Calculated properties

compound, symmetry, functional, result
orthorhombic TaRuAs, "Pnma, No. 62", r²SCAN, Ta 5d electron count per atom (filled states) 4.1; centre of gravity of the occupied Ta 5d states with respect to the Fermi energy -3.14 eV; Ru 4d electron count per atom (filled states) 7.4; centre of gravity of the occupied Ru 4d states with respect to the Fermi energy -3.03 eV; As 4s electron count per atom (filled states) 1.4; centre of gravity of the occupied As 4s states with respect to the Fermi energy -13.27 eV
monoclinic Zn2(O2)F4, "C2/m, No. 12", r2SCAN+rVV10, Zn 3d electron count per atom (filled states) 10; occupied Zn 3d band centre relative to the VBM -4.65 eV; O 2p electron count per atom (filled states) 3.7; occupied O 2p band centre relative to the VBM -4.72 eV; F 2p electron count per atom (filled states) 5.8; occupied F 2p band centre relative to the VBM -4.37 eV
tetragonal BaCuGaGe2, "I-4m2, No. 119", r²SCAN, Ba 5p electron count per atom (filled states) 5.9; centre of gravity of the occupied Ba 5p states with respect to the Fermi energy -13.71 eV; Cu 3d electron count per atom (filled states) 9.8; centre of gravity of the occupied Cu 3d states with respect to the Fermi energy -3.04 eV; Ga 4s electron count per atom (filled states) 1.2; centre of gravity of the occupied Ga 4s states with respect to the Fermi energy -6.82 eV
rhombohedral Y9Al5S21, "R3, No. 146", r²SCAN, Y 4d electron count per atom (filled states) 1.7; Al 3p electron count per atom (filled states) 1.6; S 3p electron count per atom (filled states) 4.8; occupied S 3p band centre relative to the VBM -2.09 eV
monoclinic Tl3Cu2PdF9, "C2, No. 5", r2SCAN+U, Tl 6s electron count per atom (filled states) 1.9; occupied Tl 6s band centre relative to the VBM -2.29 eV; Tl 6p electron count per atom (filled states) 0.5; occupied Tl 6p band centre relative to the VBM -3.71 eV; Cu 3d electron count per atom (filled states) 9.1; occupied Cu 3d band centre relative to the VBM -3.56 eV
LiGaSnSe4, I-4, r2SCAN+rVV10, Ga 4s electron count per atom (filled states) 1.0; occupied Ga 4s band centre relative to the VBM -6.80 eV; Ga 4p electron count per atom (filled states) 1.8; Sn 5s electron count per atom (filled states) 1.3; occupied Sn 5s band centre relative to the VBM -7.53 eV; Sn 5p electron count per atom (filled states) 2.0
orthorhombic KYZnSe3, "Cmcm, No. 63", r2SCAN+rVV10, K 3p electron count per atom (filled states) 6.0; occupied K 3p band centre relative to the VBM -13.28 eV; Y 4d electron count per atom (filled states) 1.8; Zn 3d electron count per atom (filled states) 10; occupied Zn 3d band centre relative to the VBM -6.46 eV; Se 4p electron count per atom (filled states) 4.9
triclinic C28H28CoN2O12, "P-1, No. 2", r2SCAN+rVV10, N 2p electron count per atom (filled states) 2.6; occupied N 2p band centre relative to the VBM -7.36 eV; H 1s electron count per atom (filled states) 0.6; occupied H 1s band centre relative to the VBM -7.26 eV; Co 3d electron count per atom (filled states) 7.2; occupied Co 3d band centre relative to the VBM -1.78 eV
TiCoRhSi, F-43m, r²SCAN, Ti 3d electron count per atom (filled states) 2.9; centre of gravity of the occupied Ti 3d states with respect to the Fermi energy -3.04 eV; Co 3d electron count per atom (filled states) 7.8; centre of gravity of the occupied Co 3d states with respect to the Fermi energy -2.79 eV; Rh 4d electron count per atom (filled states) 8.3; centre of gravity of the occupied Rh 4d states with respect to the Fermi energy -4.04 eV
W2MoSe6, P3m1, r2SCAN+rVV10, W 5d electron count per atom (filled states) 5.0; occupied W 5d band centre relative to the VBM -3.14 eV; Mo 4d electron count per atom (filled states) 5.2; occupied Mo 4d band centre relative to the VBM -3.05 eV; Se 4p electron count per atom (filled states) 4.2; occupied Se 4p band centre relative to the VBM -3.64 eV
trigonal GdSiI, "P-3m1, No. 164", r2SCAN+rVV10, Gd 5d electron count per atom (filled states) 2.2; Gd 4f electron count per atom (filled states) 7.1; centre of gravity of the occupied Gd 4f states with respect to the Fermi energy -5.63 eV; Si 3p electron count per atom (filled states) 2.9; I 5p electron count per atom (filled states) 5.2; centre of gravity of the occupied I 5p states with respect to the Fermi energy -3.87 eV
LaCu3Ru4O12, Im-3, r²SCAN, Ru 4d electron count per atom (filled states) 6.1; centre of gravity of the occupied Ru 4d states with respect to the Fermi energy -3.56 eV; O 2p electron count per atom (filled states) 4.9; centre of gravity of the occupied O 2p states with respect to the Fermi energy -5.19 eV